tetragonal InAlAs2 in P4/mmm by PET-OMat-S (machine-learned potential) => unit cell volume 85.33 Å³, number of formula units Z 1, volume per atom 21.33 Å³
rhombohedral Pd6Cd in R-3 by DFT-PBEsol => unit cell volume (hexagonal axes) 319.1 Å³, number of formula units Z 3
wurtzite InN in P63mc by DFT (r2SCAN) => unit cell volume (4 atoms) 62.56 Å³
orthorhombic dimagnesium nickel tetrahydride (Mg2NiH4) in Cmmm by PET-OMat-S (machine-learned potential) => unit cell volume 259.9 Å³, number of formula units Z 4, volume per atom 9.284 Å³
HfTiFe2 in P4/mmm by DFT (r2SCAN) => unit cell volume 56.00 Å³, number of atoms in the cell 4, volume per atom 14.00 Å³
tetragonal Sc4FePt in P4/mmm by BEEF-vdW => unit cell volume 119.1 Å³, number of formula units Z 1
monoclinic NaTe2O6 in C2/m by DFT (r2SCAN) => unit cell volume 555.8 Å³, number of formula units Z 4
W3ReS4Se4 in P3m1 by PBE+D3(BJ) => unit cell volume (Z = 1) 221.1 Å³, volume per atom 18.43 Å³
monoclinic NaMnTi2F11 in C2/m by PBE+U => unit cell volume (Z = 2) 410.7 Å³
tetragonal WCuPtNi in I-4m2 by PET-OMat-S (machine-learned potential) => unit cell volume 107.7 Å³, number of atoms in the cell 8
orthorhombic HfTi2Fe in Immm by MACE-MPA-0 (machine-learned potential) => unit cell volume 128.5 Å³, number of atoms in the cell 8, volume per atom 16.06 Å³
Mg3ZnSe4 in I-42m by DFT (r2SCAN) => unit cell volume 406.2 Å³, number of atoms in the cell 16